Calculated properties

YRu4Si2 (P42/mnm) | r2SCAN | ρλ figure of merit along the worst transport axis: 18.1 ×10⁻¹⁶ Ω m²
orthorhombic dinickel germanide (Pmmn) | r2SCAN | ρλ figure of merit along the worst transport axis: 26.6 ×10⁻¹⁶ Ω m²
tetragonal Ca$_2$Ir$_4$CuGe$_3$ (P$\bar{4}$m2) | r2SCAN | ρλ figure of merit along the worst transport axis: 38.0 ×10⁻¹⁶ Ω m²
tetragonal Sr$_2$Ni$_4$SnGe$_3$ (P$\bar{4}$m2) | r2SCAN | ρλ figure of merit along the worst transport axis: 32.6 ×10⁻¹⁶ Ω m²
monoclinic Sr$_2$In$_5$Sn$_4$ (C2/m) | r2SCAN | ρλ figure of merit along the worst transport axis: 32.4 ×10⁻¹⁶ Ω m²
tetragonal La$_2$Ni$_4$AuSn$_3$ (P$\bar{4}$m2) | r2SCAN | ρλ figure of merit along the worst transport axis: 28.1 ×10⁻¹⁶ Ω m²
BaSrAl2 (Amm2) | r2SCAN | ρλ figure of merit along the worst transport axis: 52.9 ×10⁻¹⁶ Ω m² | charge-current spin polarization P$_j$: -15 %
tetragonal CaMgPt$_2$Ga (I$\bar{4}$m2) | r2SCAN | ρλ figure of merit along the worst transport axis: 14.4 ×10⁻¹⁶ Ω m²
hexagonal YPd$_2$Zn (P6$_3$/mmc) | r2SCAN | ρλ figure of merit along the worst transport axis: 17.8 ×10⁻¹⁶ Ω m²
monoclinic Hf$_4$In$_5$Al$_2$ (P2/m) | r2SCAN | ρλ figure of merit along the worst transport axis: 48.0 ×10⁻¹⁶ Ω m²
orthorhombic Y$_2$Ni$_2$Ga (Cmmm) | r2SCAN | ρλ figure of merit along the worst transport axis: 25.0 ×10⁻¹⁶ Ω m²
monoclinic ScAuZn$_{11}$ (C2/m) | r2SCAN | ρλ figure of merit along the worst transport axis: 16.5 ×10⁻¹⁶ Ω m²
orthorhombic Li$_2$TaO$_3$ (Immm) | r2SCAN | ρλ figure of merit along the worst transport axis: 236 ×10⁻¹⁶ Ω m²
Mg2Co3Zn (R-3m) | r2SCAN | ρλ figure of merit along the worst transport axis: 14.5 ×10⁻¹⁶ Ω m² | charge-current spin polarization P$_j$: 55 %
orthorhombic molybdenum diphosphide (Cmc2$_1$) | r2SCAN | ρλ figure of merit along the worst transport axis: 92.5 ×10⁻¹⁶ Ω m²
orthorhombic ZrCr$_2$CP (Cmcm) | r2SCAN | ρλ figure of merit along the worst transport axis: 32.8 ×10⁻¹⁶ Ω m² | charge-current spin polarization P$_j$: -24 %
tetragonal Sc$_5$PdAg$_4$ (P4/mmm) | r2SCAN | ρλ figure of merit along the worst transport axis: 14.7 ×10⁻¹⁶ Ω m²
hexagonal YIr$_3$Ge$_2$ (P6/mmm) | r2SCAN | ρλ figure of merit along the worst transport axis: 39.3 ×10⁻¹⁶ Ω m²
monoclinic Fe$_2$PdPt$_8$ (C2/m) | r2SCAN | ρλ figure of merit along the worst transport axis: 17.6 ×10⁻¹⁶ Ω m² | charge-current spin polarization P$_j$: 30 %
orthorhombic HfNiZn$_2$ (Cmcm) | r2SCAN | ρλ figure of merit along the worst transport axis: 13.3 ×10⁻¹⁶ Ω m²
monoclinic Y$_5$SeS$_5$ (C2/m) | r2SCAN | ρλ figure of merit along the worst transport axis: 30.4 ×10⁻¹⁶ Ω m²
rhombohedral YRh$_{12}$B$_6$ (R$\bar{3}$m) | r2SCAN | ρλ figure of merit along the worst transport axis: 14.5 ×10⁻¹⁶ Ω m²
orthorhombic BaPdAs$_2$ (Cmcm) | r2SCAN | ρλ figure of merit along the worst transport axis: 67.6 ×10⁻¹⁶ Ω m²
monoclinic Nb$_2$WS$_6$ (C2/m) | r²SCAN+rVV10 | ρλ figure of merit along the worst transport axis: 117 ×10⁻¹⁶ Ω m²